Calculated properties

Ni$_{2}$AuIn in P6mm / DFT-PBEsol / cell volume V 190.3 Å³ / number of atoms in the cell 12
Al6O in R-3m / PET-OMAD-S (machine-learned potential) / cell volume (hexagonal axes, Z = 6) 899.9 Å³ / volume per atom 21.43 Å³
Zr3N4 in C2/m / DFT (r2SCAN) / conventional cell volume (Z = 2) 190.3 Å³ / volume per atom 13.59 Å³
antiperovskite Er$_{3}$InC in Pm$\bar{3}$m / DFT (r2SCAN) (remark: not the ground state) / unit cell volume 113.9 Å³ / number of formula units Z 1
Ru$_{2}$CuPtO$_{8}$ in Immm / DFT-PBEsol / conventional cell volume (24 atoms) 248.0 Å³
CuHfMoS4 in Imma / DFT (r2SCAN) / unit cell volume 533.4 Å³ / number of atoms in the cell 28
Mg$_{3}$BiPAs$_{2}$ in P$\bar{6}$m2 / MACE-MPA-0 (machine-learned potential) / cell volume V (7 atoms) 208.9 Å³
SmTi$_{4}$N$_{6}$ in C2/m / DFT (r2SCAN) / volume of the unit cell (Z = 2) 252.3 Å³ / volume per atom 11.47 Å³